compound & space group & theory & electronic DOS at the Fermi energy [per eV per atom] \\
\hline
Y$_{2}$In$_{3}$Ge & Pmm2, No. 25 & r2SCAN & 0.41 \\